Ca4MgIn3 (space group R-3m, #166) / DFT (r2SCAN) / B0 35 GPa
Ti2MnFeNi2Al2 (space group P-4m2) / MACE-MPA-0 (machine-learned potential) / B0 148 GPa
Mn2FeB2 (space group P4/mbm, #127) / DFT (r2SCAN) / B0 222 GPa
Cs2GeBr4ClI (space group I4mm, #107) / PET-OMat-S (machine-learned potential) / B0 7 GPa
Ag4Pt2GaSi (space group P-6m2, #187) / PET-OMAD-S (machine-learned potential) / B0 130 GPa
W6ZnSi (space group Pm-3, #200) / DFT (PBEsol) / B0 285 GPa
MnFeSi2 (space group P21) / DFT (r2SCAN) / B0 193 GPa
ZrSnSi2O7 (space group C2, #5) / DFT (r2SCAN) / B0 122 GPa
Fe2VGa (space group Fm-3m) / DFT (r2SCAN) / B0 159 GPa
Sr7Mn4O13 (space group P21/c, #14) / r2SCAN+U / B0 91 GPa
YPt3Al2 (space group P63/mmc, #194) / DFT (r2SCAN) / B0 153 GPa
Y6Te3Se2 (space group R-3m) / r2SCAN+rVV10 / B0 68 GPa
NbZn2In (space group P4/mmm) / DFT (r2SCAN) / B0 125 GPa
Mg4Pt2AlGe (space group P-6m2, #187) / DFT (r2SCAN) / B0 99 GPa
Ca3Pt8Au (space group R3m, #160) / DFT (r2SCAN) / B0 156 GPa
GeF4 (space group I-43m, #217) / rev-vdW-DF2 / B0 10 GPa